Computed values

V2MnCo3Ga2 (No. 224) by DFT-r2SCAN -> elastic modulus c11 265 GPa, elastic modulus c12 133 GPa, elastic modulus c44 148 GPa
ZnMn3O10 (No. 2) by r²SCAN+U+rVV10 -> elastic modulus c11 215 GPa, elastic modulus c12 50.2 GPa, elastic modulus c13 6.5 GPa, elastic modulus c22 219 GPa, elastic modulus c23 5.5 GPa, elastic modulus c33 26.8 GPa
Cr3Ni3Rh2 (No. 71) by DFT-r2SCAN -> elastic modulus c44 143 GPa, elastic modulus c55 135 GPa, elastic modulus c66 156 GPa
Hf3Zr2Co2 (No. 12) by DFT-r2SCAN -> elastic modulus c46 2.0 GPa
C13H12AgN3O3 (No. 2) by r²SCAN+rVV10 -> elastic modulus c11 16.0 GPa, elastic modulus c12 14.6 GPa, elastic modulus c13 13.7 GPa, elastic modulus c22 33.1 GPa, elastic modulus c23 27.4 GPa, elastic modulus c33 51.4 GPa
TbIrIn (No. 189) by DFT-r2SCAN -> elastic modulus c11 170 GPa, elastic modulus c12 101 GPa, elastic modulus c13 99.1 GPa, elastic modulus c33 147 GPa, elastic modulus c44 48.6 GPa
Mg2Si5N8 (No. 9) by DFT-r2SCAN -> elastic modulus c46 -2.2 GPa
KInBr4 (Pnna) by r²SCAN+rVV10 -> elastic modulus c44 4.9 GPa, elastic modulus c55 3.6 GPa, elastic modulus c66 8.9 GPa
C8H20NiO8 (No. 2) by r²SCAN+rVV10 -> elastic modulus c24 17.7 GPa, elastic modulus c25 16.2 GPa, elastic modulus c26 1.9 GPa, elastic modulus c34 29.8 GPa, elastic modulus c35 27.6 GPa, elastic modulus c36 20.8 GPa
Sr2LaMoO6 (No. 12) by r²SCAN+U -> elastic modulus c11 210 GPa, elastic modulus c12 67.8 GPa, elastic modulus c13 103 GPa, elastic modulus c22 197 GPa, elastic modulus c23 106 GPa, elastic modulus c33 209 GPa
Al2GeSe (No. 122) by DFT-r2SCAN -> elastic modulus c11 92.9 GPa, elastic modulus c12 49.3 GPa, elastic modulus c13 45.5 GPa, elastic modulus c33 99.6 GPa, elastic modulus c44 45.2 GPa, elastic modulus c66 48.6 GPa
K2Na2Sm4Nb2O13 (C2/c) by DFT-r2SCAN -> elastic modulus c46 2.5 GPa